Computed values

Q: What does PBEsol give for tetragonal Ta4FeCo in I422 (shear strain of +3% between the [110] and [001] directions)?
A: The minimum optical phonon frequency ω_min at the Γ point (imaginary modes negative) is 92.24 cm-1.